Calculated properties

| compound | space group | functional | remark | result |
|---|---|---|---|---|
| Fe3As | Pm-3m | DFT (r2SCAN) | - | magnetic moment 8.63 μB/formula unit |
| IrBiLaO6 | P21 | DFT (r2SCAN) | - | magnetic moment per formula unit 0.00 μB |
| B11 TiAu | P4/nmm | DFT-PBEsol | - | net magnetic moment 0.00 μB per formula unit |
| scheelite-type HfSiO4 | - | DFT (r2SCAN) | - | net magnetic moment per formula unit 0.00 μB |
| Hg2SeCl2 | I-4m2 | r2SCAN+rVV10 | - | net moment per formula unit 0.00 μB |
| AlRh4Mn3 | Pmmm | DFT (r2SCAN) | - | net moment 0.00 μB/formula unit |
| Ba2SbF7 | P21/c | r2SCAN+rVV10 | - | net moment 0.00 μB/formula unit |
| BiRaK | F-43m | r2SCAN+rVV10 | - | net magnetic moment 0.00 μB/formula unit |
| Rh2FeHf3 | P4/mmm | DFT (r2SCAN) | doubtful | total magnetic moment 1.31 μB/formula unit |
| Ag3RuSc2 | P4/mmm | DFT (r2SCAN) | - | total magnetic moment 0.00 μB/formula unit |
| ZnCo6Zr5 | Immm | DFT (r2SCAN) | - | magnetic moment per formula unit 4.42 μB |
| Ir2SrO6 | P-31m | DFT (r2SCAN) | the magnetic order is undecided | magnetic moment 0.00 μB per formula unit |